compound & space group & case & functional & remark & result \\
\hline
Au2 Ba6 O1 Pt1 & #14 & - & r2SCAN & - & N(E_F) including spin-orbit coupling 0.58 per eV per atom \\
RbZn(HSeO3)2Cl & P2/c & N on O's site, site 4g at 0.25 0.45 0.12 & DD-RSH-CAM & - & (+/0) charge transition level above the VBM 2.28 eV; (+/0) charge transition level below the CBM 5.77 eV; (0/−) charge transition level above the VBM 2.99 eV; (0/−) charge transition level below the CBM 5.05 eV \\
ordered GaAs₀.₂₅Sb₀.₇₅ & #25 & - & rMS-RPBEl & - & formation energy per atom -0.2 eV atom⁻¹ \\
Bi3 Te4 & #65 & - & r2SCAN+rVV10 & - & Bi 6s partial density of states at the Fermi level per eV per Bi atom 0.010; Bi 6p partial density of states at the Fermi level per eV per Bi atom 0.64; Te 5s partial density of states at the Fermi level per eV per Te atom 0.044; Te 5p partial density of states at the Fermi level per eV per Te atom 0.15 \\
As1 Au1 Te4 & #12 & (010) facet, film 8.4 angstroms in thickness & PBEsol & - & surface energy γ 0.5 J/m^2 \\
orthorhombic SrZrO₃ & #62 & V_O, 4c (0.48, 0.25, 0.57) & DD-RSH-CAM & further charges may be stable & (2+/+) charge transition level above the VBM 4.37 eV; (2+/+) charge transition level below the CBM 2.22 eV; (+/0) charge transition level above the VBM 5.32 eV; (+/0) charge transition level below the CBM 1.27 eV \\
N3 Ta1 V2 & #157 & - & PET-OMAD-S (machine-learned potential) & - & formation energy per atom -0.9 eV atom⁻¹ \\
Ba1 Pt1 Sn1 & #12 & - & r2SCAN & - & C_abs/V of a small sphere in water (400–700 nm) 24 μm²/μm³; C_abs/V of a small sphere in water (700–1350 nm) 7.2 μm²/μm³ \\
Mg1 Sn1 & #38 & - & r2SCAN & - & hyperbolic spectral bandwidth Δ(ħω) 0.00 eV; mean ε2 over 800–2500 nm (interband only, no Drude term) 57 \\
In2 Rh2 Sn1 & #127 & - & r2SCAN & - & average net Bader charge per Rh atom -0.76 e; average net Bader charge per In atom 0.55 e; average net Bader charge per Sn atom 0.42 e \\
Co1 Ir2 Pd1 Si2 & #156 & (0001) biaxial strain, ε = -3% & PBEsol+DMFT & - & calculated energy gap 0.0 eV \\
Ti2Pt2TlSb & I-42d & - & PBEsol & - & hole effective mass (harmonic mean over directions) 0.681 mₑ; Hill shear modulus 51.32 GPa; isotropic Young's modulus in the Voigt–Reuss–Hill (VRH) scheme 137.8 GPa; C11 201.5 GPa; C12 117.4 GPa \\
Al1 Cr1 O8 W2 & #13 & T/K = 600 & r2SCAN+U & - & median phonon MFP for thermal transport 24 nm; median phonon group velocity (heat-carrying modes) 3.2 km/s; median relaxation time of heat-carrying phonons 6.7 ps \\
Al1 Si1 Te3 & #162 & (0001) facet & r2SCAN+rVV10 & - & surface energy γ 0.1 J/m^2 \\
GaBiO4 & Cmmm & +6.75% shear strain between [100] and [001] & HISS & - & calculated minimum direct band gap 2.409 eV; energy difference ΔE with respect to the unstrained lattice 12.43 meV atom⁻¹; shear stress 5.225 GPa \\
O13 Ti8 & #148 & - & r2SCAN+U & - & energy above the ground-state hull 36 meV atom⁻¹; crystal density 3.88 g cm⁻³ \\
Bi1 O6 Ru2 & #162 & - & r2SCAN & - & mean Ru spin moment together with the spin it induces in its surroundings 2.36 Bohr magnetons \\
ZrTiZnGa & I-4m2 & - & AM05 & doubtful: it includes the strain energy of another functional's geometry & formation energy per atom -0.4 eV atom⁻¹ \\
salesite Cu(IO₃)(OH) & - & - & r2SCAN+rVV10 & - & mean vibrational wavenumber of the Cu sublattice 202 cm-1; mean vibrational wavenumber of the H sublattice 1642 cm-1; mean vibrational wavenumber of the I sublattice 195 cm-1; mean vibrational wavenumber of the O sublattice 430 cm-1 \\
amorphous tungsten-oxygen (25 at.% W and 75 at.% O) & - & Mo_W, mean across sites & HSE06 & this method failed its lab check; a learned potential made the glass; only 2 of 6 sites gave a value & effective correlation energy U for charge state -1 0.55 eV \\
As2 Ge1 S4 Zn5 & #115 & - & r2SCAN & - & K_0 75 GPa \\
Pd1 Sc1 Si1 & #62 & - & r2SCAN, with independent particles & - & film k at 248 nm 2.14; index of refraction of the film at 248 nm 2.15 \\
Ag5 Au1 In2 & #55 & neutral V_Au, 32-atom supercell, elemental reference states & HSE06 & doubtful: it includes the strain energy of another functional's geometry & defect formation enthalpy ΔH_f 0.8 eV \\
hexagonal Ta₂N & #162 & - & Eliashberg theory (on r2SCAN's linear response, with PBEsol's spin-orbit correction) & - & Sommerfeld coefficient γ (r2SCAN, SOC-corrected where applicable) 3.03 mJ/(mol K²); r2SCAN superconducting critical temperature from the anisotropic Eliashberg equations with any spin–orbit coupling (SOC) correction applied 0.5 K; electron-phonon coupling constant 0.419; T_c from the isotropic Eliashberg equations using r2SCAN with any SOC correction applied 0.5 K; London magnetic penetration depth of the defect-free crystal (r2SCAN plus any SOC correction) 61 nm; ξ_clean (r²SCAN, incl. spin-orbit coupling correction, if any) 1055 nm \\
As1 Ga1 & - & nearest-neighbor N_As–N_As pair & HSE06 & - & total magnetic moment in charge state 0 0 Bohr magnetons \\
MgZnSe2 & Pmc21 & Li on Zn's site & r2SCAN+rVV10 with HSE06 band edges & further charges may be stable & (0/−) charge transition level above the VBM 0.57 eV; (0/−) charge transition level below the CBM 2.43 eV \\
S2 W1 & #194 & - & a model fitted to full electron-phonon transport (PBEsol, on bands fitted to HSE06's) & - & maximum p-type power factor (direction-averaged, from a model fitted to full matrix elements) 51 μW/(cm K²) \\
In4 Mg1 Pd15 & #123 & - & r2SCAN & - & lightness (L*) 85; a* value -3; colour coordinate b* 5; CIE 1976 a,b chroma 6 \\
Al1 P1 S4 & #112 & Mg_Al, in the growth limit that most favours this defect & r2SCAN+rVV10 with HSE06 band edges & - & E_f(q = +1, E_F = E_VBM) 1.41 eV; E_f(q = 0, E_F = E_VBM) 1.43 eV; E_f(q = -1, E_F = E_VBM) 2.62 eV \\
Ag2 Fe1 Mg1 & #51 & - & r2SCAN & - & atomic volume 16 Å^3/atom \\
Al2 Ge2 In1 & #164 & - & r2SCAN & - & lightness (L*) 83; a* value -1; colour coordinate b* 0.00; CIE 1976 a,b chroma 1 \\
I6 Li1 Rb1 Ti1 & #149 & - & r2SCAN+rVV10 & - & Ti quadrupolar asymmetry parameter η_Q 0.00; magnitude of C_Q(Ti) 1.26 MHz; highest nuclear quadrupole resonance frequency of titanium 0.269 MHz; EFG V_zz (I) 31.1 ×10²¹ V/m²; I quadrupolar asymmetry parameter η_Q 0.01; magnitude of C_Q(I) 518 MHz \\